Simulation summary

Q: What does r²SCAN give for FeNi<sub>5</sub>Al<sub>2</sub> in P4/mmm?
A: The cell volume is 89.84 Å³, the number of formula units Z is 1 and the volume per atom is 11.23 Å³.

Task: estimate the AM05 result for BaBeSbH in P3m1.
Answer: cell volume V 82.41 Å³, number of atoms in the cell 4 and volume per atom 20.60 Å³

Q: What does r²SCAN give for SrY<sub>4</sub>Te<sub>5</sub> in R-3m?
A: The volume of the conventional unit cell (hexagonal axes, Z = 3) is 921.7 Å³ and the volume per atom is 30.72 Å³.

Task: estimate the PBEsol result for Mg<sub>2</sub>Pd<sub>4</sub>AuBi in R-3m.
Answer: unit-cell volume (hexagonal axes) 401.7 Å³ and number of atoms in the cell 24

Q: What does r²SCAN give for NaHf(CN<sub>2</sub>)N in Cmme?
A: The volume of the conventional unit cell (Z = 4) is 399.1 Å³.

Q: What does r2SCAN+rVV10 give for GaSi<sub>2</sub>Sb in Cc?
A: The volume of the conventional unit cell is 383.2 Å³ and the number of formula units Z is 4.

Task: estimate the r²SCAN result for Sc<sub>3</sub>Co<sub>11</sub>B<sub>4</sub> in P6/mmm.
Answer: unit cell volume (18 atoms) 200.2 Å³

Q: What does PBEsol give for CdP2 in I4122?
A: The cell volume V (Z = 4) is 259.1 Å³.

Task: estimate the r²SCAN result for TiAgAl<sub>5</sub> in P4/mmm.
Answer: unit cell volume 118.3 Å³, number of atoms in the cell 7 and volume per atom 16.91 Å³

Task: estimate the r²SCAN result for Rb<sub>3</sub>Sc<sub>3</sub>PoSe<sub>5</sub> in Cm.
Answer: unit cell volume 698.9 Å³, number of atoms in the cell 24 and volume per atom 29.12 Å³

Task: estimate the r2SCAN+U result for NiFe<sub>3</sub>O<sub>5</sub>F in C2.
Answer: unit cell volume (Z = 8) 822.4 Å³ and volume per atom 10.28 Å³

Task: estimate the MACE-MPA-0 (machine-learned potential) result for MgHgSe2 in R3m.
Answer: unit cell volume (hexagonal axes) 348.5 Å³ and number of formula units Z 3

Task: estimate the r2SCAN+rVV10 result for C<sub>16</sub>H<sub>14</sub>N<sub>4</sub>OS in P-1.
Answer: cell volume (72 atoms) 707.8 Å³

Task: estimate the MS2 result for RbAuSe in Cmcm.
Answer: unit cell volume 394.3 Å³ and number of formula units Z 4

Q: What does PBEsol give for NaLaTi<sub>2</sub>O<sub>6</sub> in Amm2?
A: The volume of the unit cell is 231.1 Å³, the number of formula units Z is 2 and the volume per atom is 11.56 Å³.

Task: estimate the CHGNet 0.3.0 (machine-learned potential) result for 2H delafossite CuInO<sub>2</sub>.
Answer: volume of the conventional unit cell (Z = 2) 113.1 Å³

Task: estimate the r²SCAN result for Fe<sub>2</sub>OCl<sub>4</sub> in P-1.
Answer: unit-cell volume (Z = 1) 181.2 Å³ and volume per atom 25.88 Å³

Task: estimate the r²SCAN result for La<sub>6</sub>CoIr<sub>2</sub>Pd in R3.
Answer: unit cell volume (hexagonal axes) 887.4 Å³ and number of formula units Z 3

Q: What does PBE give for HgSb<sub>4</sub> in P2<sub>1</sub>/c?
A: The volume of the conventional unit cell (Z = 2) is 344.9 Å³.

Task: estimate the r²SCAN result for Ti<sub>5</sub>B<sub>2</sub>O<sub>3</sub> in Cmmm.
Answer: cell volume (20 atoms) 200.6 Å³

Task: estimate the r²SCAN result for Na3Cr2USe6 in C2/m.
Answer: volume of the unit cell (Z = 2) 546.7 Å³

Q: What does BEEF-vdW give for Mg<sub>3</sub>Au<sub>2</sub>Ag in P4/mmm?
A: The cell volume is 112.0 Å³ and the number of atoms in the cell is 6.

Q: What does r2SCAN+rVV10 give for YSnBr5 in P21/m?
A: The unit cell volume is 436.8 Å³ and the number of formula units Z is 2.

Q: What does r2SCANh give for Zn2TaN3 in Cmc21?
A: The unit cell volume is 301.4 Å³ and the number of atoms in the cell is 24.

Task: estimate the r²SCAN result for Ba<sub>2</sub>TlVO<sub>6</sub> in R-3 (remark: doubtful).
Answer: unit cell volume (hexagonal axes, 30 atoms) 419.0 Å³

Q: What does r²SCAN give for Mg<sub>2</sub>Rh<sub>3</sub>In in P4/mmm?
A: The cell volume V (Z = 1) is 91.98 Å³.

Task: estimate the PBEsol result for SrBa<sub>2</sub>NSb in P4/mmm.
Answer: conventional cell volume (Z = 1) 152.5 Å³

Q: What does r2SCAN+rVV10 give for Ir2SiO7 in P21?
A: The conventional cell volume is 240.4 Å³, the number of formula units Z is 2 and the volume per atom is 12.02 Å³.

Q: What does SevenNet-l3i5 (machine-learned potential) give for ScBiO<sub>3</sub> in P-1?
A: The unit-cell volume (Z = 4) is 303.6 Å³ and the volume per atom is 15.18 Å³.

Q: What does r2SCAN+rVV10 give for SbAs<sub>3</sub>S<sub>6</sub> in Pc?
A: The unit cell volume is 486.0 Å³, the number of atoms in the cell is 20 and the volume per atom is 24.30 Å³.

Q: What does PBE+D3(BJ) give for Hf2SnS3Se3 in Cm?
A: The conventional cell volume (Z = 2) is 423.0 Å³.

Q: What does vdW-DF-cx give for Zn<sub>2</sub>Cd<sub>3</sub>Sn<sub>3</sub>O<sub>8</sub> in P4mm?
A: The volume of the unit cell is 244.8 Å³ and the number of atoms in the cell is 16.